Computed values

With GFN1-xTB (tight binding), we obtain for pyrite-type SiN2 (+1.2% biaxial strain in the (001) plane) an atomic volume of 8 Å³/atom.